| formula | symmetry | theory | result |
|---|---|---|---|
| CaAgGaSb2 | #156 | PET-OMAD-S (machine-learned potential) | conventional cell volume (5 atoms) 130.6 Å³ |
| SrInSn | #194 | vdW-DF-C09 | unit cell volume 367.4 Å³; number of formula units Z 4 |